First-principles data

[r²SCAN] TmCuS₂ [Pnma]: mean phonon frequency (Tm) = 104 cm-1, mean phonon frequency (Cu) = 103 cm-1, mean phonon frequency (S) = 252 cm-1
[r²SCAN] Sr(BF₄)₃ [P6₃/m]: mean phonon frequency (Sr) = 119 cm-1, mean phonon frequency (B) = 758 cm-1, mean phonon frequency (F) = 322 cm-1
[r2SCAN+U] MnTi₂SbO₈ [Cmmm]: mean phonon frequency (Mn) = 287 cm-1, mean phonon frequency (Ti) = 293 cm-1, mean phonon frequency (Sb) = 231 cm-1, mean phonon frequency (O) = 454 cm-1
[r²SCAN] BaNd2ZnO5 [I4/mcm]: mean phonon frequency (Ba) = 100 cm-1, mean phonon frequency (Nd) = 145 cm-1, mean phonon frequency (Zn) = 206 cm-1, mean phonon frequency (O) = 350 cm-1
[r2SCAN+U] Sr₅Mn₅O₁₃ [P4/m]: mean phonon frequency (Sr) = 142 cm-1, mean phonon frequency (Mn) = 298 cm-1, mean phonon frequency (O) = 388 cm-1
[r²SCAN] BiGaTeO₆ [P312]: mean phonon frequency (Bi) = 91 cm-1, mean phonon frequency (Ga) = 235 cm-1, mean phonon frequency (Te) = 257 cm-1, mean phonon frequency (O) = 447 cm-1
[r²SCAN] BaVS3 [Cc]: mean phonon frequency (Ba) = 70 cm-1, mean phonon frequency (V) = 264 cm-1, mean phonon frequency (S) = 224 cm-1
[r2SCAN+rVV10] SrSn4Se8 [R-3m]: mean phonon frequency (Sr) = 101 cm-1, mean phonon frequency (Sn) = 114 cm-1, mean phonon frequency (Se) = 122 cm-1
[r2SCAN+rVV10] CrAsSe4 [C2/m]: mean phonon frequency (Cr) = 207 cm-1, mean phonon frequency (As) = 146 cm-1, mean phonon frequency (Se) = 140 cm-1
[r²SCAN] BaSiO₃ [C2/c]: mean phonon frequency (Ba) = 104 cm-1, mean phonon frequency (Si) = 584 cm-1, mean phonon frequency (O) = 467 cm-1
[r²SCAN] Ga2S3 [Imm2]: mean phonon frequency (Ga) = 180 cm-1, mean phonon frequency (S) = 263 cm-1
[r²SCAN] YNbO₄ [I4₁/amd]: mean phonon frequency (Y) = 174 cm-1, mean phonon frequency (Nb) = 284 cm-1, mean phonon frequency (O) = 411 cm-1
[r2SCAN+U] LuCrO₄ [I4₁22]: mean phonon frequency (Lu) = 125 cm-1, mean phonon frequency (Cr) = 404 cm-1, mean phonon frequency (O) = 426 cm-1
[r²SCAN] ZnPdScO₄ [C2/c]: mean phonon frequency (Zn) = 177 cm-1, mean phonon frequency (Pd) = 210 cm-1, mean phonon frequency (Sc) = 268 cm-1, mean phonon frequency (O) = 432 cm-1
[r²SCAN] SrCO3 [P21/m]: mean phonon frequency (Sr) = 134 cm-1, mean phonon frequency (C) = 1011 cm-1, mean phonon frequency (O) = 485 cm-1
[r2SCAN+U] Rb₂Ni(H₂P₂O₇)₂·2H₂O [P-1]: mean phonon frequency (Rb) = 71 cm-1, mean phonon frequency (Ni) = 214 cm-1, mean phonon frequency (H) = 1631 cm-1, mean phonon frequency (P) = 634 cm-1, mean phonon frequency (O) = 498 cm-1
[r²SCAN] CdGaPS [R3m]: mean phonon frequency (Cd) = 103 cm-1, mean phonon frequency (Ga) = 172 cm-1, mean phonon frequency (P) = 300 cm-1, mean phonon frequency (S) = 266 cm-1
[r²SCAN] wurtzite BeSe [P63mc]: mean phonon frequency (Be) = 478 cm-1, mean phonon frequency (Se) = 171 cm-1
[r²SCAN] YRhTeO6 [P-31c]: mean phonon frequency (Y) = 171 cm-1, mean phonon frequency (Rh) = 266 cm-1, mean phonon frequency (Te) = 255 cm-1, mean phonon frequency (O) = 469 cm-1
[r2SCAN+rVV10] Cd₈Te₇Se [F-43m]: mean phonon frequency (Cd) = 95 cm-1, mean phonon frequency (Te) = 108 cm-1, mean phonon frequency (Se) = 138 cm-1
[r2SCAN+rVV10] Mg2MnSe3 [Imm2]: mean phonon frequency (Mg) = 250 cm-1, mean phonon frequency (Mn) = 163 cm-1, mean phonon frequency (Se) = 137 cm-1
[r²SCAN] BaCu(SeO₃)₂ [C2/c]: mean phonon frequency (Ba) = 91 cm-1, mean phonon frequency (Cu) = 211 cm-1, mean phonon frequency (Se) = 249 cm-1, mean phonon frequency (O) = 420 cm-1
[r2SCAN+U] WPO₅ [P2₁2₁2₁]: mean phonon frequency (W) = 194 cm-1, mean phonon frequency (P) = 651 cm-1, mean phonon frequency (O) = 496 cm-1
[r²SCAN] thiospinel CuTi₂S₄: mean phonon frequency (Cu) = 147 cm-1, mean phonon frequency (Ti) = 182 cm-1, mean phonon frequency (S) = 267 cm-1
[r²SCAN] Li₆Si₂O₇ [P-42₁m]: mean phonon frequency (Li) = 408 cm-1, mean phonon frequency (Si) = 590 cm-1, mean phonon frequency (O) = 480 cm-1
[r2SCAN+rVV10] CH₃KN₂O [Pbca]: mean phonon frequency (K) = 122 cm-1, mean phonon frequency (C) = 970 cm-1, mean phonon frequency (O) = 470 cm-1, mean phonon frequency (N) = 603 cm-1, mean phonon frequency (H) = 1736 cm-1
[r²SCAN] Y₃CuSnS₇ [P6₃]: mean phonon frequency (Y) = 130 cm-1, mean phonon frequency (Cu) = 138 cm-1, mean phonon frequency (Sn) = 149 cm-1, mean phonon frequency (S) = 242 cm-1
[r2SCAN+U] CoMnSc₂O₆ [P2₁/c]: mean phonon frequency (Co) = 226 cm-1, mean phonon frequency (Mn) = 350 cm-1, mean phonon frequency (Sc) = 257 cm-1, mean phonon frequency (O) = 442 cm-1
[r²SCAN] Cu₂AlBSe₄ [I-4]: mean phonon frequency (Cu) = 122 cm-1, mean phonon frequency (Al) = 313 cm-1, mean phonon frequency (B) = 520 cm-1, mean phonon frequency (Se) = 175 cm-1
[r²SCAN] Ga₂Se₂S [Cc]: mean phonon frequency (Ga) = 176 cm-1, mean phonon frequency (Se) = 148 cm-1, mean phonon frequency (S) = 258 cm-1
[r2SCAN+U] MnVO3 [P-1]: mean phonon frequency (Mn) = 194 cm-1, mean phonon frequency (V) = 312 cm-1, mean phonon frequency (O) = 430 cm-1
[r2SCAN+rVV10] SrYAuTe3 [P21/m]: mean phonon frequency (Sr) = 102 cm-1, mean phonon frequency (Y) = 132 cm-1, mean phonon frequency (Au) = 43 cm-1, mean phonon frequency (Te) = 100 cm-1